crystal; symmetry; theory; result
orthorhombic AlB3P4; Imm2; PBE+D3(BJ); "cell volume 271.5 Å³; number of atoms in the cell 16"
tetragonal ZnCaO2; P-4m2; PBEsol; "unit cell volume 51.62 Å³; number of formula units Z 1"
tetragonal Au2IrCr; P4/mmm; PBEsol; volume of the unit cell (4 atoms) 60.92 Å³
rhombohedral FeScBi2O6; R3; PBEsol; "conventional cell volume (hexagonal axes) 388.1 Å³; number of formula units Z 3"
monoclinic ZnCd4Te5; Cm; PET-MAD-S 1.6 (machine-learned potential); volume of the conventional unit cell (20 atoms) 674.7 Å³
tetragonal AlZnPtNi; P4mm; r2SCAN; "volume of the conventional unit cell 51.84 Å³; number of atoms in the cell 4"
tetragonal Be4ZnSe2Te3; I-4m2; r2SCAN; "cell volume 430.1 Å³; number of formula units Z 2; volume per atom 21.50 Å³"
orthorhombic FeMnLiO4; Pmn21; r2SCAN+U; "unit cell volume 136.6 Å³; number of atoms in the cell 14; volume per atom 9.760 Å³"
ZrSi5Ge6; C2; PBE; "unit cell volume 563.2 Å³; number of atoms in the cell 24; volume per atom 23.47 Å³"
monoclinic AgDySrSe3; P21/m; r2SCAN+rVV10; "unit cell volume 309.6 Å³; number of formula units Z 2; volume per atom 25.80 Å³"
rhombohedral YLa; R3m; r2SCAN; unit cell volume (hexagonal axes, Z = 9) 643.1 Å³
trigonal AlZnON; P3m1; r2SCAN; unit cell volume (Z = 1) 43.84 Å³
monoclinic AgSnF5·H2O; Pc; r2SCAN; "volume of the unit cell (Z = 2) 247.6 Å³; volume per atom 12.38 Å³"
rhombohedral Sc2GeTe4; R-3m; LDA; "unit cell volume (hexagonal axes) 600.8 Å³; number of atoms in the cell 21; volume per atom 28.61 Å³"
trigonal CeLa2P3; P-3m1; r2SCAN+rVV10; unit-cell volume (Z = 1) 161.5 Å³
orthorhombic AlTa; Cmmm; r2SCAN; "volume of the conventional unit cell 66.20 Å³; number of atoms in the cell 4"
hexagonal GeSiC2; P-6m2; rVV10; "volume of the conventional unit cell 62.91 Å³; number of formula units Z 1"
Sc4RhAg3; P4/mmm; r2SCAN; conventional cell volume (Z = 1) 152.2 Å³
cadmoselite (CdSe); -; MACE-MPA-0 (machine-learned potential); "unit cell volume 121.2 Å³; number of formula units Z 2"
Ti2RhAl5; Cmmm; r2SCAN; volume of the conventional unit cell (Z = 2) 240.8 Å³
TaAg3; P4/mmm; EAM (force field); volume of the unit cell (4 atoms) 70.98 Å³
hexagonal BiK2Rb; P-6m2; r2SCAN; "cell volume 378.6 Å³; number of atoms in the cell 8"
tetragonal InBa2O3Cl; P4/nmm; MACE-MPA-0 (machine-learned potential); cell volume V (14 atoms) 285.2 Å³
YZnGa3; I4mm; PBEsol; "unit cell volume 180.9 Å³; number of formula units Z 2; volume per atom 18.09 Å³"